DFT results

Q: What does DFT-r2SCAN give for hexagonal plutonium trihydride in P6<sub>3</sub>/mmc?
A: The energy above hull (E<sub>hull</sub>) is 0.0 meV/atom, the cohesive energy is 3.15 eV atom⁻¹, the density ρ is 10.03 g/cc and the ΔE<sub>f</sub> with SOC is -0.589 eV atom⁻¹.
When PuH3 (P63/mmc) is measured, the density is 9.61 g/cm³ (PuH3 type, hexagonal, X-ray). When PuH3 (phase not stated) is measured, the formation enthalpy is -33 kcal/mol, or -0.358 eV/atom (298 K).

Q: What does r2SCAN+rVV10 give for C<sub>13</sub>H<sub>14</sub>Cl<sub>2</sub>CoN<sub>2</sub> in P2<sub>1</sub>/m?
A: The energy above hull (E<sub>hull</sub>) is 167 meV/atom, the cohesive energy is 4.85 eV atom⁻¹ and the density ρ is 1.66 g/cc.

Task: estimate the r2SCAN+rVV10 result for IrBrF<sub>2</sub> in C2/m.
Answer: energy above hull (E<sub>hull</sub>) 57 meV/atom, cohesive energy 3.81 eV atom⁻¹, density ρ 7.43 g/cc and ΔE<sub>f</sub> with SOC -1.118 eV atom⁻¹

Task: estimate the DFT-r2SCAN result for Fr<sub>2</sub>NaYF<sub>6</sub> in Fm-3m.
Answer: energy above hull (E<sub>hull</sub>) 0.0 meV/atom, density ρ 5.84 g/cc and ΔE<sub>f</sub> with SOC -3.560 eV atom⁻¹

Q: What does r2SCAN+U+rVV10 give for CrBrCl<sub>2</sub> in C2/m?
A: The energy above hull (E<sub>hull</sub>) is 1 meV/atom and the density ρ is 3.55 g/cc.

Task: estimate the r2SCAN+rVV10 result for C<sub>26</sub>H<sub>32</sub>N<sub>2</sub>NiO<sub>2</sub>S<sub>4</sub> in P-1.
Answer: energy above hull (E<sub>hull</sub>) 169 meV/atom, cohesive energy 4.70 eV atom⁻¹ and density ρ 1.54 g/cc

Task: estimate the DFT-r2SCAN result for La<sub>3</sub>SbO<sub>4</sub>Cl<sub>4</sub> in Pmm2.
Answer: energy above hull (E<sub>hull</sub>) 0.0 meV/atom, cohesive energy 5.55 eV atom⁻¹, density ρ 5.31 g/cc and ΔE<sub>f</sub> with SOC -2.971 eV atom⁻¹

Q: What does DFT-r2SCAN give for K<sub>3</sub>ErSc<sub>2</sub>S<sub>6</sub> in C2/m (remark: 4f levels left out)?
A: The energy above hull (E<sub>hull</sub>) is 5 meV/atom and the density ρ is 3.30 g/cc.

Q: What does DFT-r2SCAN give for Li2Ta2Ir2GaAl in P-4m2?
A: The energy above hull (E<sub>hull</sub>) is 0.0 meV/atom, the cohesive energy is 5.67 eV atom⁻¹, the density ρ is 12.4 g/cc and the ΔE<sub>f</sub> with SOC is -0.710 eV atom⁻¹.

Task: estimate the r2SCAN+rVV10 result for NaAgC5O5·2H2O in Pbcm.
Answer: energy above hull (E<sub>hull</sub>) 208 meV/atom, cohesive energy 4.90 eV atom⁻¹ and density ρ 2.72 g/cc

Q: What does DFT-r2SCAN give for InB<sub>4</sub>O<sub>7</sub> in Pmn2<sub>1</sub>?
A: The energy above hull (E<sub>hull</sub>) is 76 meV/atom, the cohesive energy is 6.25 eV atom⁻¹ and the density ρ is 4.44 g/cc.

Q: What does DFT-r2SCAN give for Ba<sub>5</sub>NbN<sub>5</sub> in Pbcm?
A: The energy above hull (E<sub>hull</sub>) is 2 meV/atom, the cohesive energy is 4.67 eV atom⁻¹ and the density ρ is 5.77 g/cc.

Task: estimate the DFT-r2SCAN result for PtRhSnO<sub>6</sub> in P4<sub>2</sub>nm.
Answer: energy above hull (E<sub>hull</sub>) 48 meV/atom, cohesive energy 4.59 eV atom⁻¹, density ρ 8.49 g/cc and ΔE<sub>f</sub> with SOC -1.113 eV atom⁻¹

Task: estimate the DFT-r2SCAN result for Nb<sub>3</sub>O<sub>5</sub> in Cc.
Answer: energy above hull (E<sub>hull</sub>) 116 meV/atom, cohesive energy 6.74 eV atom⁻¹ and density ρ 6.28 g/cc

Q: What does r2SCAN+U give for ZnVP<sub>2</sub>O<sub>7</sub> in P-1?
A: The energy above hull (E<sub>hull</sub>) is 21 meV/atom and the density ρ is 3.95 g/cc.

Task: estimate the r2SCAN+rVV10 result for K<sub>2</sub>CaZr(C<sub>2</sub>O<sub>4</sub>)<sub>4</sub>·8H<sub>2</sub>O in I-4.
Answer: energy above hull (E<sub>hull</sub>) 35 meV/atom, cohesive energy 4.89 eV atom⁻¹ and density ρ 2.12 g/cc

Task: estimate the DFT-r2SCAN result for FeGa<sub>2</sub>Se<sub>2</sub>S<sub>2</sub> in C2.
Answer: energy above hull (E<sub>hull</sub>) 18 meV/atom, cohesive energy 3.72 eV atom⁻¹ and density ρ 4.34 g/cc

Task: estimate the r2SCAN+rVV10 result for Ba<sub>3</sub>MnUS<sub>6</sub> in R-3c.
Answer: energy above hull (E<sub>hull</sub>) 0.0 meV/atom, cohesive energy 5.25 eV atom⁻¹, density ρ 5.23 g/cc and ΔE<sub>f</sub> with SOC -2.107 eV atom⁻¹

Q: What does r2SCAN+rVV10 give for Fr<sub>2</sub>AsCl<sub>5</sub> in I4mm?
A: The energy above hull (E<sub>hull</sub>) is 40 meV/atom, the density ρ is 4.15 g/cc and the ΔE<sub>f</sub> with SOC is -1.623 eV atom⁻¹.

Task: estimate the DFT-r2SCAN result for Na<sub>2</sub>Ta<sub>4</sub>O<sub>11</sub> in R-3c.
Answer: energy above hull (E<sub>hull</sub>) 0.0 meV/atom, cohesive energy 6.83 eV atom⁻¹, density ρ 7.69 g/cc and ΔE<sub>f</sub> with SOC -2.990 eV atom⁻¹
As measured, it has a density of 7.706 g/cm³ (natrotantite, calculated from X-ray cell).

Q: What does r2SCAN+U+rVV10 give for Cs<sub>3</sub>K<sub>3</sub>MnBr<sub>8</sub> in R-3m?
A: The energy above hull (E<sub>hull</sub>) is 61 meV/atom and the density ρ is 3.27 g/cc.

Task: estimate the r2SCAN+rVV10 result for C<sub>14</sub>H<sub>14</sub>O<sub>4</sub> in P2<sub>1</sub>.
Answer: energy above hull (E<sub>hull</sub>) 233 meV/atom, cohesive energy 4.98 eV atom⁻¹ and density ρ 1.48 g/cc

Q: What does r2SCAN+U+rVV10 give for Na<sub>2</sub>MnNpCl<sub>8</sub> in P2/m?
A: The energy above hull (E<sub>hull</sub>) is 34 meV/atom, the density ρ is 3.34 g/cc and the ΔE<sub>f</sub> with SOC is -1.959 eV atom⁻¹.

Task: estimate the DFT-r2SCAN result for Ca<sub>6</sub>PtO<sub>8</sub> in Fm-3m.
Answer: energy above hull (E<sub>hull</sub>) 0.0 meV/atom, cohesive energy 5.48 eV atom⁻¹, density ρ 4.44 g/cc and ΔE<sub>f</sub> with SOC -2.763 eV atom⁻¹

Q: What does r2SCAN+rVV10 give for C<sub>6</sub>H<sub>4</sub>N<sub>2</sub>O<sub>7</sub>U in P2<sub>1</sub>2<sub>1</sub>2<sub>1</sub>?
A: The energy above hull (E<sub>hull</sub>) is 167 meV/atom, the cohesive energy is 5.62 eV atom⁻¹, the density ρ is 3.37 g/cc and the ΔE<sub>f</sub> with SOC is -1.064 eV atom⁻¹.

Task: estimate the r2SCAN+rVV10 result for Rb<sub>3</sub>Pr<sub>2</sub>HoTe<sub>6</sub> in C2/m (remark: 4f levels left out).
Answer: energy above hull (E<sub>hull</sub>) 4 meV/atom and density ρ 5.29 g/cc

Q: What does r2SCAN+rVV10 give for RbAuZrS<sub>3</sub> in P2<sub>1</sub>/m?
A: The energy above hull (E<sub>hull</sub>) is 9 meV/atom, the cohesive energy is 4.65 eV atom⁻¹, the density ρ is 5.33 g/cc and the ΔE<sub>f</sub> with SOC is -1.341 eV atom⁻¹.

Q: What does DFT-r2SCAN give for Na<sub>2</sub>Ba<sub>6</sub>Si<sub>4</sub>O<sub>15</sub> in P2<sub>1</sub>/c?
A: The energy above hull (E<sub>hull</sub>) is 0.0 meV/atom, the cohesive energy is 5.91 eV atom⁻¹ and the density ρ is 4.93 g/cc.

Task: estimate the r2SCAN+rVV10 result for Cs3Sc2Cl9 in R-3c.
Answer: energy above hull (E<sub>hull</sub>) 0.0 meV/atom, cohesive energy 4.16 eV atom⁻¹ and density ρ 3.28 g/cc

Q: What does r2SCAN+rVV10 give for Fr2NaPuAt6 in Fm-3m (remark: One compound that might be among its lowest competing phases, Na2PuAt6 (structure by analogy, space group P1, with 36 atoms in its primitive cell), went uncalculated, so the energy above the hull may be too low)?
A: The energy above hull (E<sub>hull</sub>) is 24 meV/atom.

Task: estimate the r2SCAN+rVV10 result for molybdenum(VI) oxide in Pc.
Answer: energy above hull (E<sub>hull</sub>) 17 meV/atom, cohesive energy 5.71 eV atom⁻¹ and density ρ 4.62 g/cc
Experimentally, MoO3 (orthorhombic, Pnma) has a cohesive energy of 2136 kJ/mol, or 5.535 eV per atom (atomization energy at 0 K). Experimentally, MoO3 (rhombic, Pnma) has a density of 4.7 g/cm³.

Q: What does r2SCAN+rVV10 give for Cd<sub>3</sub>(C<sub>4</sub>O<sub>4</sub>)<sub>2</sub>(OH)<sub>2</sub> in C2/m?
A: The energy above hull (E<sub>hull</sub>) is 313 meV/atom, the cohesive energy is 5.13 eV atom⁻¹ and the density ρ is 3.72 g/cc.